At the vdW-DF level, SnNbS$_{3}$Se in P3m1, trigonal (on the lattice of NbPtS3Se) shows a calculated bandgap energy of 0.00 eV.

At the DFT (r2SCAN) level, IrV3O9 in C2/c shows a calculated bandgap energy of 0.75 eV.

At the DFT (r2SCAN) level, Cu2InSn2 in C2/c shows a calculated bandgap energy of 0.00 eV.

According to hybrid DFT (HSE06), PaRb$_{3}$Ge$_{2}$O$_{8}$ in P$\bar{3}$m1, trigonal has a calculated bandgap energy of 4.51 eV.

At the hybrid DFT (HSE06) level, Hg3Zn3S4Se2 in P3m1 (+1.5% uniaxial strain along [11-20]) shows a calculated bandgap energy of 0.69 eV.

At the hybrid DFT (HSE06) level, Ti$_{3}$AlS$_{6}$ in P$\bar{1}$, triclinic shows a calculated bandgap energy of 0.52 eV.

According to r²SCAN+D3(BJ)-ATM, SnAl$_{2}$Se in I$\bar{4}$2d, tetragonal (+3% biaxial strain in the (110) plane) has a calculated bandgap energy of 1.02 eV.

At the GW (G0W0 from r²SCAN) level, Tl2TiO5 in Pnma (start: r²SCAN) shows a calculated bandgap energy of 1.78 eV.